Computed values

Q: What does PET-MAD-S 1.6 (machine-learned potential) give for SrCaIrRh3 (R3m)?
A: The unit-cell volume (hexagonal axes, 18 atoms) is 330.7 Å³.

Q: What does DFT-r2SCAN give for BiMnO3 (R3c, rhombohedral)?
A: The unit-cell volume (hexagonal axes, Z = 6) is 368.1 Å³ and the volume per atom is 12.27 Å³.

Task: estimate the DFT-r2SCAN result for Tm5Pt3 (P63/mcm, hexagonal).
Answer: unit-cell volume 358.7 Å³ and number of atoms in the cell 16

Q: What does r2SCAN+rVV10 give for Ag2HgSnTe2S2 (C2, monoclinic)?
A: The unit-cell volume is 451.0 Å³ and the number of formula units Z is 2.

Q: What does TM give for Sn2PbSi5 (P-42m, tetragonal)?
A: The unit-cell volume is 202.4 Å³ and the number of formula units Z is 1.

Task: estimate the DFT-PBEsol result for Ba6Ni5Se15 (R32, rhombohedral).
Answer: unit-cell volume (hexagonal axes, 78 atoms) 1899 Å³ and volume per atom 24.34 Å³

Q: What does MACE-MPA-0 (machine-learned potential) give for alpha-B2O3 (P3121, trigonal)?
A: The unit-cell volume is 152.7 Å³ and the number of formula units Z is 3.

Task: estimate the DFT-PBEsol result for Pd2AgAuZn (Cmcm, orthorhombic).
Answer: unit-cell volume 301.5 Å³ and number of atoms in the cell 20